Computed values

| formula | symmetry | theory | reflectivity at 450 nm [%] | reflectivity at 550 nm [%] | reflectivity at 633 nm [%] | reflectivity at 650 nm [%] |
|---|---|---|---|---|---|---|
| Ba2Au2Sb | C2/m | r²SCAN+rVV10 | 41 | 40 | 39 | 40 |
| ScCu6In6 | Immm | r²SCAN | 67 | 61 | 58 | 58 |
| MgRhCuAu | F-43m | r²SCAN | 51 | 54 | 60 | 61 |
| SrAgAu₂Al | I4̄m2 | r²SCAN | 69 | 74 | 74 | 74 |
| Au₅Ga | P2₁/m | r²SCAN | 57 | 73 | 77 | 78 |
| Sr₃Pt₃Ga₈ | C2/m | r²SCAN | 55 | 61 | 60 | 60 |
| ZrPdGe | Pnma | r²SCAN | 48 | 49 | 54 | 54 |
| BaSr₃Cu | Pm3̄m | r²SCAN | 44 | 70 | 64 | 62 |
| TiSiS | P4/nmm | r²SCAN | 47 | 47 | 50 | 51 |
| HgIn₂Te₂ | P2₁/m | r²SCAN+rVV10 | 52 | 50 | 44 | 43 |
| Mg₂Cu | Fddd | r²SCAN | 82 | 87 | 87 | 87 |
| BaPt₃As | Cmcm | r²SCAN | 50 | 46 | 47 | 48 |
| NiAs-type PtSb | P6₃/mmc | r²SCAN | 62 | 67 | 70 | 71 |
| Sc₃OsC₃ | Cmcm | r²SCAN | 39 | 36 | 36 | 36 |
| Sc₄RuPt₃ | P4/mmm | r²SCAN | 33 | 44 | 60 | 63 |
| Ba₂Sr₂Mg₃ | R3̄m | r²SCAN | 47 | 50 | 52 | 52 |
| Sc₄Pt₃Al₁₆ | P4/mmm | r²SCAN | 55 | 57 | 56 | 57 |
| Sr2Pd7ZnP3 | I-4m2 | r²SCAN | 47 | 52 | 48 | 48 |
| Ba₂PdO₂F₂ | I4/mmm | r²SCAN | 15 | 11 | 9 | 8 |
| Ti₄P₃ | I4̄3d | r²SCAN | 41 | 49 | 57 | 58 |
| TaNi4Al5 | P4/mmm | r²SCAN | 47 | 50 | 56 | 56 |
| Y₂RuB₆ | Pbam | r²SCAN | 45 | 48 | 47 | 48 |
| YCoP | P63/mmc | r²SCAN | 33 | 50 | 59 | 60 |
| Ta3Nb4W | P4/mmm | r²SCAN | 51 | 50 | 50 | 51 |